Simulation summary

We ran mBEEF on MgCu4Sn-type MgLuNi₄ and found that its unit cell volume (Z = 4) is 323.1 Å³.

When wurtzite GaP is calculated with DFT (PBEsol), the cell volume (4 atoms) is 82.43 Å³.

When monoclinic Na₄BN₂(N₃) (space group P2/m) is calculated with DFT (r2SCAN), the volume of the unit cell (10 atoms) is 132.7 Å³.

We ran PBEsol+D3 on monoclinic SiS₂ (space group C2/c) and found that its unit cell volume (Z = 4) is 275.7 Å³ and its volume per atom is 22.97 Å³.

We ran DFT (r2SCAN) on tetragonal NaLaCo₄P₄ (space group P4/mmm) and found that its unit-cell volume (10 atoms) is 146.5 Å³.

We ran DFT (PBEsol) on cubic Li₂ZnTi₃O₈ (space group P2₁3) and found that its cell volume V is 577.9 Å³ and its number of atoms in the cell is 56.

When HfTeH2 (space group R3m) is calculated with HSE12s, the conventional cell volume (hexagonal axes) is 161.5 Å³, the number of formula units Z is 3 and the volume per atom is 13.45 Å³.

When tetragonal BiThNSe₂ (space group P4/nmm) is calculated with r2SCAN+rVV10, the cell volume is 247.7 Å³ and the number of formula units Z is 2.

We ran r2SCAN+U on Sr16Cu8O23 (space group P-1) and found that its volume of the conventional unit cell (47 atoms) is 696.5 Å³.

We ran DFT (r2SCAN) on Pt6Si5 (space group P21/m) and found that its unit-cell volume (22 atoms) is 336.6 Å³ and its volume per atom is 15.30 Å³.

We ran hybrid DFT (HSE06) on orthorhombic Ba₃ScHfZrO₈F (space group Imma) and found that its cell volume V (Z = 4) is 877.2 Å³ and its volume per atom is 14.62 Å³.

We ran DFT (PBEsol) on Mg3VIr4 (space group R-3m) and found that its unit cell volume (hexagonal axes, 24 atoms) is 341.7 Å³ and its volume per atom is 14.24 Å³.

We ran DFT (PBEsol) on Y2Ru2Zn (space group Immm) and found that its volume of the unit cell (10 atoms) is 193.0 Å³ and its volume per atom is 19.30 Å³.

We ran PET-OMat-S (machine-learned potential) on tetragonal Co₂TaAl (space group P4/mmm) and found that its volume of the unit cell is 51.59 Å³, its number of atoms in the cell is 4 and its volume per atom is 12.90 Å³.

When tetragonal ZnSn₃O₄ (space group P4mm) is calculated with rev-vdW-DF2, the cell volume V (Z = 1) is 141.6 Å³.

We ran MACE-MPA-0 (machine-learned potential) on trigonal Hg₆S₅Se (space group P3m1) and found that its conventional cell volume is 333.2 Å³ and its number of formula units Z is 1.